DFT results

formula  symmetry  method  remark  result
HgZnS2  Pmn21  r²SCAN + spin-orbit coupling  The undoped crystal's own electrons and holes change the coefficient by 10 μV/K or more up to 10¹⁸ per cm³ at 900 K, and the second set's often at heavier doping and lower temperature too. Those values hang on the gap, and on giving electrons and holes the same relaxation time. r2SCAN usually makes a gap too narrow. HSE06 gives these bands a gap of 1.48 eV  S (undoped, 600 K) -495 μV K⁻¹; S (undoped, 900 K) -328 μV K⁻¹
open-framework elemental silicon (Si24)  -  HSE06 + spin-orbit coupling  -  S (undoped, 600 K) -38 μV K⁻¹; S (undoped, 900 K) -54 μV K⁻¹
MgSb$_{4}$Se$_{7}$  C2/m  HSE06 + spin-orbit coupling  -  Seebeck coefficient α without doping (third most conductive axis, T = 900 K) 22 μV K⁻¹
AgIn5Se8  P-42m  r²SCAN + spin-orbit coupling  The undoped crystal's own electrons and holes change the coefficient by 10 μV/K or more up to 10¹⁸ per cm³ at 600 K and up to 10¹⁹ at 900 K, and the second set's often at heavier doping and lower temperature too. Those values, of which some even have their sign reversed, hang on the gap, and on giving electrons and holes the same relaxation time. r2SCAN usually makes a gap too narrow. HSE06 gives these bands a gap of 1.18 eV  S (undoped, 600 K) -401 μV K⁻¹; S (undoped, 900 K) -262 μV K⁻¹
Ba$_{2}$NCl  R$\bar{3}$m  r²SCAN + spin-orbit coupling  The undoped crystal's own electrons and holes change the coefficient by 10 μV/K or more up to 10¹⁸ per cm³ at 900 K, and the second set's often at heavier doping and lower temperature too. Those values hang on the gap, and on giving electrons and holes the same relaxation time. r2SCAN usually makes a gap too narrow. HSE06 gives these bands a gap of 1.88 eV  S (undoped, 600 K) -727 μV K⁻¹; S (undoped, 900 K) -558 μV K⁻¹
PtP$_{2}$S$_{6}$  C2  HSE06 + spin-orbit coupling  -  Seebeck coefficient along the maximum-conductivity direction at zero doping and T = 900 K 80 μV K⁻¹; intrinsic Seebeck coefficient along the second most conductive axis at 900 K -82 μV K⁻¹; Seebeck coefficient α without doping (third most conductive axis, T = 900 K) -482 μV K⁻¹
Ag$_{2}$BeSnSe$_{4}$  I$\bar{4}$  r²SCAN + spin-orbit coupling  The undoped crystal's own electrons and holes change the coefficient by 10 μV/K or more up to 10¹⁸ per cm³ at 900 K, and the second set's often at heavier doping and lower temperature too. Those values hang on the gap, and on giving electrons and holes the same relaxation time. r2SCAN usually makes a gap too narrow. HSE06 gives these bands a gap of 1.39 eV  S (undoped, 600 K) -509 μV K⁻¹; S (undoped, 900 K) -350 μV K⁻¹
B20 CoSi  P213  r²SCAN + spin-orbit coupling  The undoped crystal's own electrons and holes change the coefficient by 10 μV/K or more up to 10²¹ per cm³ at 300 K, up to 10²¹ at 600 K and up to 10²¹ at 900 K, and the second set's often at heavier doping and lower temperature too. Those values, of which some even have their sign reversed, hang on the overlap, and on giving electrons and holes the same relaxation time. HSE06 gives these bands no gap  S (undoped, 300 K) 10 μV K⁻¹; S (undoped, 600 K) -7 μV K⁻¹; S (undoped, 900 K) -33 μV K⁻¹
Ag$_{2}$HgSnSe$_{2}$S$_{2}$  C2  r²SCAN + spin-orbit coupling  The undoped crystal's own electrons and holes change the coefficient by 10 μV/K or more up to 10¹⁸ per cm³ at 300 K, up to 10¹⁹ at 600 K and up to 10²⁰ at 900 K, and the second set's often at heavier doping and lower temperature too. Those values, of which some even have their sign reversed, hang on the gap, and on giving electrons and holes the same relaxation time. r2SCAN usually makes a gap too narrow. HSE06 gives these bands a gap of 0.74 eV  S (undoped, 300 K) -276 μV K⁻¹; S (undoped, 600 K) -134 μV K⁻¹; S (undoped, 900 K) -94 μV K⁻¹
ZnSiAsP  I2$_{1}$2$_{1}$2$_{1}$  HSE06 + spin-orbit coupling  -  thermopower S (undoped, a direction, 900 K) 141 μV K⁻¹; intrinsic S$_{bb}$(900 K) -123 μV K⁻¹; Seebeck coefficient along c at zero doping and T = 900 K -210 μV K⁻¹
Ti$_{3}$B$_{4}$  Immm  HSE06 + spin-orbit coupling  -  thermopower S (undoped, a direction, 300 K) -2 μV K⁻¹; thermopower S (undoped, a direction, 600 K) -3 μV K⁻¹; thermopower S (undoped, a direction, 900 K) -4 μV K⁻¹; intrinsic S$_{bb}$(300 K) -1 μV K⁻¹; intrinsic S$_{bb}$(600 K) -4 μV K⁻¹; intrinsic S$_{bb}$(900 K) -7 μV K⁻¹
BiSiTe$_{3}$  R$\bar{3}$  HSE06 + spin-orbit coupling  -  thermopower S (undoped, a direction, 300 K) -464 μV K⁻¹; thermopower S (undoped, a direction, 600 K) -268 μV K⁻¹; thermopower S (undoped, a direction, 900 K) -166 μV K⁻¹; Seebeck coefficient along c at zero doping and T = 300 K 395 μV K⁻¹; Seebeck coefficient along c at zero doping and T = 600 K 345 μV K⁻¹; Seebeck coefficient along c at zero doping and T = 900 K 314 μV K⁻¹
Ba$_{4}$In$_{6}$O$_{13}$  Iba2  HSE06 + spin-orbit coupling  -  thermopower S (undoped, a direction, 900 K) -159 μV K⁻¹; intrinsic S$_{bb}$(900 K) -1041 μV K⁻¹; Seebeck coefficient along c at zero doping and T = 900 K -114 μV K⁻¹
CdZnO2  Pna21  HSE06 + spin-orbit coupling  -  S (undoped, 900 K) -704 μV K⁻¹
YSc3S6  P21/m  HSE06 + spin-orbit coupling  -  Seebeck coefficient along the maximum-conductivity direction at zero doping and T = 900 K 576 μV K⁻¹; intrinsic Seebeck coefficient along the second most conductive axis at 900 K -509 μV K⁻¹
Ge$_{2}$SeS  P2$_{1}$/m  HSE06 + spin-orbit coupling  -  S (undoped, 900 K) -362 μV K⁻¹
C$_{9}$H$_{9}$Br$_{2}$CuN$_{2}$  C2/m  r²SCAN + spin-orbit coupling  The undoped crystal's own electrons and holes change the coefficient by 10 μV/K or more up to 10¹⁹ per cm³ at 300 K, up to 10²¹ at 600 K and up to 10²¹ at 900 K, and the second set's often at heavier doping and lower temperature too. Those values, of which some even have their sign reversed, hang on the gap, and on giving electrons and holes the same relaxation time. r2SCAN usually makes a gap too narrow. HSE06 gives these bands a gap of 1.19 eV; The holes are so heavy that they may hop rather than move in bands, which the calculation assumes  S (undoped, 300 K) -321 μV K⁻¹; S (undoped, 600 K) -159 μV K⁻¹; S (undoped, 900 K) -112 μV K⁻¹
BeCdSn$_{2}$As$_{4}$  I$\bar{4}$2m  HSE06 + spin-orbit coupling  -  thermopower S (undoped, a direction, 300 K) -560 μV K⁻¹; thermopower S (undoped, a direction, 600 K) -351 μV K⁻¹; thermopower S (undoped, a direction, 900 K) -252 μV K⁻¹; Seebeck coefficient along c at zero doping and T = 300 K -574 μV K⁻¹; Seebeck coefficient along c at zero doping and T = 600 K -299 μV K⁻¹; Seebeck coefficient along c at zero doping and T = 900 K -189 μV K⁻¹
Pd$_{3}$Bi$_{2}$Se$_{2}$  C2/m  HSE06 + spin-orbit coupling  -  S (undoped, 300 K) -5 μV K⁻¹; S (undoped, 600 K) -8 μV K⁻¹; S (undoped, 900 K) -10 μV K⁻¹
Ca3Ge2P4  P21/c  HSE06 + spin-orbit coupling  -  Seebeck coefficient along the maximum-conductivity direction at zero doping and T = 900 K -411 μV K⁻¹; intrinsic Seebeck coefficient along the second most conductive axis at 900 K -192 μV K⁻¹; Seebeck coefficient α without doping (third most conductive axis, T = 900 K) 302 μV K⁻¹
stannous iodide (SnI$_{2}$)  C2/m  r²SCAN + spin-orbit coupling  -  S (undoped, 900 K) -310 μV K⁻¹
Ag$_{2}$ZnSiTe$_{4}$  I$\bar{4}$  r²SCAN + spin-orbit coupling  The undoped crystal's own electrons and holes change the coefficient by 10 μV/K or more up to 10¹⁸ per cm³ at 900 K, and the second set's often at heavier doping and lower temperature too. Those values hang on the gap, and on giving electrons and holes the same relaxation time. r2SCAN usually makes a gap too narrow. HSE06 gives these bands a gap of 1.38 eV  S (undoped, 600 K) -308 μV K⁻¹; S (undoped, 900 K) -134 μV K⁻¹
Ag$_{2}$CdGeTeSe$_{3}$  Cm  r²SCAN + spin-orbit coupling  The undoped crystal's own electrons and holes change the coefficient by 10 μV/K or more up to 10¹⁸ per cm³ at 300 K, up to 10¹⁹ at 600 K and up to 10²⁰ at 900 K, and the second set's often at heavier doping and lower temperature too. Those values, of which some even have their sign reversed, hang on the gap, and on giving electrons and holes the same relaxation time. r2SCAN usually makes a gap too narrow. HSE06 gives these bands a gap of 0.65 eV  Seebeck coefficient α without doping (third most conductive axis, T = 300 K) -256 μV K⁻¹; Seebeck coefficient α without doping (third most conductive axis, T = 600 K) -161 μV K⁻¹; Seebeck coefficient α without doping (third most conductive axis, T = 900 K) -161 μV K⁻¹
RbZn$_{4}$P$_{3}$  P4/mmm  r²SCAN + spin-orbit coupling  The undoped crystal's own electrons and holes change the coefficient by 10 μV/K or more up to 10¹⁹ per cm³ at 600 K and up to 10²⁰ at 900 K, and the second set's often at heavier doping and lower temperature too. Those values, of which some even have their sign reversed, hang on the gap, and on giving electrons and holes the same relaxation time. r2SCAN usually makes a gap too narrow. HSE06 gives these bands a gap of 0.96 eV  thermopower S (undoped, a direction, 300 K) -383 μV K⁻¹; thermopower S (undoped, a direction, 600 K) -205 μV K⁻¹; thermopower S (undoped, a direction, 900 K) -136 μV K⁻¹; Seebeck coefficient along c at zero doping and T = 300 K 602 μV K⁻¹; Seebeck coefficient along c at zero doping and T = 600 K 631 μV K⁻¹; Seebeck coefficient along c at zero doping and T = 900 K 557 μV K⁻¹
epsilon-diindium trisulfide  -  HSE06 + spin-orbit coupling  -  S (undoped, 900 K) -623 μV K⁻¹
beta-stannous sulfide  Cmcm  r²SCAN + spin-orbit coupling  The undoped crystal's own electrons and holes change the coefficient by 10 μV/K or more up to 10¹⁸ per cm³ at 600 K and up to 10¹⁹ at 900 K, and the second set's often at heavier doping and lower temperature too. Those values hang on the gap, and on giving electrons and holes the same relaxation time. r2SCAN usually makes a gap too narrow. HSE06 gives these bands a gap of 0.55 eV  thermopower S (undoped, a direction, 300 K) 454 μV K⁻¹; thermopower S (undoped, a direction, 600 K) 278 μV K⁻¹; thermopower S (undoped, a direction, 900 K) 211 μV K⁻¹; intrinsic S$_{bb}$(300 K) -561 μV K⁻¹; intrinsic S$_{bb}$(600 K) -379 μV K⁻¹; intrinsic S$_{bb}$(900 K) -317 μV K⁻¹
Pd(SO$_{4}$)$_{2}$  C2/m  r²SCAN + spin-orbit coupling  The undoped crystal's own electrons and holes change the coefficient by 10 μV/K or more up to 10¹⁸ per cm³ at 900 K, and the second set's often at heavier doping and lower temperature too. Those values hang on the gap, and on giving electrons and holes the same relaxation time. r2SCAN usually makes a gap too narrow. HSE06 gives these bands a gap of 2.83 eV; The holes are so heavy that they may hop rather than move in bands, which the calculation assumes  S (undoped, 900 K) 41 μV K⁻¹
InSb$_{3}$S$_{6}$  P2$_{1}$/m  r²SCAN + spin-orbit coupling  The undoped crystal's own electrons and holes change the coefficient by 10 μV/K or more up to 10¹⁸ per cm³ at 900 K, and the second set's often at heavier doping and lower temperature too. Those values hang on the gap, and on giving electrons and holes the same relaxation time. r2SCAN usually makes a gap too narrow. HSE06 gives these bands a gap of 1.73 eV  S (undoped, 900 K) -324 μV K⁻¹
Ba$_{3}$In$_{2}$O$_{5}$Se  P4/mmm  HSE06 + spin-orbit coupling  -  thermopower S (undoped, a direction, 900 K) -450 μV K⁻¹; Seebeck coefficient along c at zero doping and T = 900 K -817 μV K⁻¹
BeCdSi$_{2}$P$_{4}$  I$\bar{4}$  r²SCAN + spin-orbit coupling  -  S (undoped, 900 K) -127 μV K⁻¹
Cu$_{2}$ZnO$_{4}$  I4$_{1}$/amd  r²SCAN + spin-orbit coupling  The undoped crystal's own electrons and holes change the coefficient by 10 μV/K or more up to 10¹⁹ per cm³ at 600 K and up to 10²⁰ at 900 K, and the second set's often at heavier doping and lower temperature too. Those values, of which some even have their sign reversed, hang on the gap, and on giving electrons and holes the same relaxation time. r2SCAN usually makes a gap too narrow. HSE06 gives these bands a gap of 2.26 eV  S (undoped, 300 K) -265 μV K⁻¹; S (undoped, 600 K) -210 μV K⁻¹; S (undoped, 900 K) -184 μV K⁻¹
SVPO (Ag$_{2}$VO$_{2}$(PO$_{4}$))  C2/m  r²SCAN + spin-orbit coupling  The holes are so heavy that they may hop rather than move in bands, which the calculation assumes  Seebeck coefficient along the maximum-conductivity direction at zero doping and T = 900 K -891 μV K⁻¹; intrinsic Seebeck coefficient along the second most conductive axis at 900 K 945 μV K⁻¹; Seebeck coefficient α without doping (third most conductive axis, T = 900 K) 414 μV K⁻¹